First-principles data

MoW3Pt8 (Immm) was studied in DFT (r2SCAN), where its unit cell volume equals 369.4 Å³, its number of formula units Z equals 2 and its volume per atom equals 15.39 Å³.
Zn2Be5O7 (C2) was studied in DFT (r2SCAN), where its unit cell volume equals 225.1 Å³, its number of formula units Z equals 2 and its volume per atom equals 8.040 Å³.
Within DFT (PBEsol), dipotassium trisulfide (Cmc2_1) is found to have a unit cell volume (20 atoms) of 522.0 Å³ and a volume per atom of 26.10 Å³.
Within PBE0, calcium monotelluride (Pm-3m) is found to have a unit cell volume (Z = 1) of 60.05 Å³.